Computed values

With r2SCAN, we obtain for Nb2VIn in No. 123 a formation energy relative to the convex hull of 88 meV per atom, a crystal binding energy relative to isolated atoms of 5.01 eV/atom, a DOS at the Fermi level of 0.54 per eV per atom, a band-structure Sommerfeld coefficient γ_band of 5.08 mJ/(mol K²) and a ρ of 8.24 g/cm³.

With PBEsol+DMFT, we obtain for MnGa2Al6 in No. 174 a Sommerfeld coefficient of 9.441 mJ/(mol K²).

With r2SCAN+rVV10, we obtain for B0.896C0.104:H glass (33 at.% H, 1.481 g/cc) (remark: a learned potential made the glass; the alloy has partly unmixed) a vibrational entropy (300 K) of 0.885 k_B per atom and a zero point energy E_ZP of 173 meV per atom.

Calculations on TiMn6Sn6 in No. 191 with r2SCAN yield a formation energy relative to the convex hull of 44 meV per atom, a crystal binding energy relative to isolated atoms of 3.42 eV/atom, a DOS at the Fermi level of 0.85 per eV per atom, a band-structure Sommerfeld coefficient γ_band of 26.1 mJ/(mol K²), a ρ of 7.52 g/cm³ and a ΔE_f with SOC of -0.061 eV/atom.

Calculations on amorphous La61Y39 oxide with r2SCAN+rVV10 (remark: a learned potential made the glass) yield a vibrational entropy (300 K) of 3.04 k_B per atom and a zero point energy E_ZP of 50.9 meV per atom.

Calculations on Sc3Ru2Pd in No. 123 with r2SCAN yield a formation energy relative to the convex hull of 0.0 meV per atom, a crystal binding energy relative to isolated atoms of 5.56 eV/atom, a DOS at the Fermi level of 0.41 per eV per atom, a band-structure Sommerfeld coefficient γ_band of 5.82 mJ/(mol K²) and a ρ of 7.33 g/cm³.

With r2SCAN, we obtain for FeGeP6 in No. 12 a formation energy relative to the convex hull of 100 meV per atom, a crystal binding energy relative to isolated atoms of 3.73 eV/atom, a DOS at the Fermi level of 0.09 per eV per atom, a band-structure Sommerfeld coefficient γ_band of 1.68 mJ/(mol K²) and a ρ of 4.07 g/cm³.

Calculations on Sr2Ag3In4Sn in No. 115 with r2SCAN yield a formation energy relative to the convex hull of 35 meV per atom, a crystal binding energy relative to isolated atoms of 2.87 eV/atom, a DOS at the Fermi level of 0.38 per eV per atom, a band-structure Sommerfeld coefficient γ_band of 8.9 mJ/(mol K²), a ρ of 6.87 g/cm³ and a ΔE_f with SOC of -0.372 eV/atom.

With r2SCAN, we obtain for Ca3Ir2Cu2Si4 in No. 71 a formation energy relative to the convex hull of 0.0 meV per atom, a crystal binding energy relative to isolated atoms of 4.99 eV/atom, a DOS at the Fermi level of 0.30 per eV per atom, a band-structure Sommerfeld coefficient γ_band of 7.8 mJ/(mol K²), a ρ of 6.16 g/cm³ and a ΔE_f with SOC of -0.712 eV/atom.

Calculations on BaMg2CoGa in P4/mmm with r2SCAN yield a formation energy relative to the convex hull of 140 meV per atom, a crystal binding energy relative to isolated atoms of 2.70 eV/atom, a DOS at the Fermi level of 0.30 per eV per atom, a band-structure Sommerfeld coefficient γ_band of 3.55 mJ/(mol K²) and a ρ of 4.40 g/cm³.

With r2SCAN, we obtain for Mg3TiPt2 in No. 227 a formation energy relative to the convex hull of 0.0 meV per atom, a crystal binding energy relative to isolated atoms of 4.31 eV/atom, a DOS at the Fermi level of 0.48 per eV per atom, a band-structure Sommerfeld coefficient γ_band of 6.78 mJ/(mol K²), a ρ of 7.93 g/cm³ and a ΔE_f with SOC of -0.764 eV/atom.

Calculations on SrLa4N5 in No. 71 with r2SCAN yield a formation energy relative to the convex hull of 61 meV per atom, a crystal binding energy relative to isolated atoms of 5.45 eV/atom, a DOS at the Fermi level of 0.61 per eV per atom, a band-structure Sommerfeld coefficient γ_band of 14.5 mJ/(mol K²) and a ρ of 6.38 g/cm³.